compound, functional, atomisation energy per atom including spin-orbit effects [eV per atom], lab value
γ-tungstia, r²SCAN, 6.33, cohesive energy 2439.8 kJ/mol (enthalpy of atomisation at 298.15 K)